Calculated properties

Within DFT-LDA, Ta4AlSi (space group I422) is found to have a volume of the unit cell of 191.3 Å³ and a number of atoms in the cell of 12.
Within DFT (PBE), La4Pb2Br (space group I-42d) is found to have a volume of the unit cell (Z = 4) of 932.1 Å³ and a volume per atom of 33.29 Å³.
ZrReSi (space group P6̄2m) was studied in DFT (PBE), where its unit-cell volume (9 atoms) equals 145.5 Å³ and its volume per atom equals 16.17 Å³.
double perovskite LiLa₂TaO₆ was studied in r2SCAN meta-GGA, where its conventional cell volume (Z = 2) equals 258.6 Å³.
Within r2SCAN meta-GGA, TaNbO₅ (space group Cm) is found to have a conventional cell volume (14 atoms) of 194.7 Å³.
Within r2SCAN meta-GGA, Na2Ca(SO4)2 (space group C2/c) is found to have a volume of the unit cell of 655.7 Å³, a number of atoms in the cell of 52 and a volume per atom of 12.61 Å³.
Within r2SCAN meta-GGA, ZnBe3Se4 (space group Pmn21) is found to have a conventional cell volume (Z = 2) of 295.7 Å³.
Within r2SCAN meta-GGA, Nb₃Sb (space group Pm3̄n) is found to have a volume of the conventional unit cell of 147.3 Å³, a number of formula units Z of 2 and a volume per atom of 18.41 Å³.
L12 Pt₃Ga (space group Pm3̄m) was studied in DFT (PBEsol), where its volume of the conventional unit cell (4 atoms) equals 58.86 Å³.
Within r2SCAN+U, SrYMn₂O₆ (space group Pmn2₁) is found to have a unit cell volume (Z = 2) of 223.6 Å³.
Within r2SCAN meta-GGA, ReOsB₄ (space group P6̄m2) is found to have a volume of the unit cell (Z = 1) of 54.12 Å³ and a volume per atom of 9.020 Å³.
Within r2SCAN meta-GGA, VMoB₂ (space group Amm2) is found to have a unit cell volume of 77.20 Å³ and a number of formula units Z of 2.
Within r2SCAN+rVV10, Ba₂Nb₄O₇ (space group I4/mmm) is found to have a volume of the conventional unit cell of 373.9 Å³, a number of atoms in the cell of 26 and a volume per atom of 14.38 Å³.
BaSc₂ZrTe₆ (space group P312) was studied in r2SCAN+rVV10, where its conventional cell volume (10 atoms) equals 367.9 Å³.
cuprite Cu₂O was studied in r2SCAN meta-GGA, where its unit cell volume equals 76.54 Å³, its number of formula units Z equals 2 and its volume per atom equals 12.76 Å³.
Within DFT-LDA, InNa3O2 (space group Pmmm) is found to have a conventional cell volume (Z = 1) of 97.60 Å³ and a volume per atom of 16.27 Å³.
TaTiSb (space group P4/nmm) was studied in PET-MAD-S 1.6 (machine-learned potential), where its volume of the unit cell (6 atoms) equals 111.8 Å³ and its volume per atom equals 18.64 Å³.
Within PET-OMAD-S (machine-learned potential), Sr2SeTe (space group R-3m) is found to have a unit cell volume (hexagonal axes) of 393.1 Å³, a number of atoms in the cell of 12 and a volume per atom of 32.76 Å³.
Ca₅Ga₄Ge (space group P4/mmm) was studied in PET-OMat-S (machine-learned potential) (remark: doubtful: it relaxed to a cell whose proportions differ from the given one's by over 8%), where its unit cell volume (Z = 1) equals 246.7 Å³.
Within Stillinger-Weber (force field), Cd₆S₅Se (space group P3m1) is found to have a volume of the conventional unit cell of 303.5 Å³ and a number of formula units Z of 1.
Within r2SCAN meta-GGA, ordered Si₀.₁₂₅Ge₀.₈₇₅ (space group P4̄m2) is found to have a cell volume of 179.4 Å³ and a number of atoms in the cell of 8.
Within r2SCAN meta-GGA, Ca₂OsH₆ (space group Fm3̄m) is found to have a conventional cell volume (36 atoms) of 375.1 Å³.
Within SevenNet-0 (machine-learned potential), B2 CoFe is found to have a volume of the conventional unit cell of 23.06 Å³ and a number of formula units Z of 1.
Within HSE06 hybrid DFT, Zn2Cd2S3Se (space group Pmm2) is found to have a cell volume of 187.0 Å³ and a number of formula units Z of 1.